| Formula | Space group | Case | Functional | Calculated energy gap [eV] | measured |
|---|---|---|---|---|---|
| C20H44N4NiO4P2S4 | P-1, triclinic | - | HSE06 | 3.85 | - |
| Ca2SnTe3 | Immm, orthorhombic | +2% uniaxial strain along [010], other dimensions held | HSE06 | 1.55 | - |
| trigonal Mg3Sb2 | - | +1% uniaxial strain along [0001] | r2SCAN | 0.61 | unstrained Mg3Sb2 (P-3m1): band gap 0.82 eV (0 K) |
| Ba2SrSeO6 | Fm-3m | - | LDA | 2.92 | - |
| Ni5Sb | Cmme, orthorhombic | - | r2SCAN | 0.00 | - |
| ZrTaIrSi2 | F222, orthorhombic | - | LDA | 0.00 | - |
| TiVO3 | R-3, rhombohedral | - | HSE06 | 1.65 | - |
| Rb2PdSe2 | Immm, orthorhombic | - | HSE06 | 1.82 | - |
| Rb2RuBr2Cl4 | I4/mmm, tetragonal | - | HSE06 | 1.59 | - |
| HfCl4 | C2/c, monoclinic | - | HSE06 | 5.06 | - |
| InAl3P3As | P3m1, trigonal | on the lattice of GaAl3P3As | WC | 1.24 | - |
| CaMg5Y4 | P4/mmm, tetragonal | - | PBEsol | 0.00 | - |
| RbCu3Se2 | C2 | - | HSE06 | 1.14 | - |
| SnPbO2 | Pbcm | 2 + 2 superlattice | evGW0@PBEsol | 2.08 | - |
| CaPdAuGa2 | - | (100) film, about 8 Å thick (on the ordered crystal's own axes), with Cd for the outermost Au | r2SCAN | 0.00 | - |
| RhAsTe | - | (001)-oriented slab, about 12 Å thick | r2SCAN | 0.23 | - |